AgCu2GaS4 (I-42m) was studied in PBEsol+D3(BJ), where its conventional cell volume (Z = 2) equals 291.4 Å³ and its volume per atom equals 18.21 Å³.
TiMoS2Se2 (P3m1) was studied in GFN1-xTB (tight binding) (remark: doubtful: it relaxed to a cell whose proportions differ from the given one's by over 8%), where its conventional cell volume (Z = 1) equals 111.4 Å³ and its volume per atom equals 18.57 Å³.
Hf$_2$YB$_6$ (R$\bar{3}$m) was studied in DFT (PBEsol), where its conventional cell volume (hexagonal axes, Z = 3) equals 279.7 Å³.
Within DFT (r2SCAN), ThCo3Si2 (P6/mmm) is found to have a conventional cell volume of 84.66 Å³ and a number of formula units Z of 1.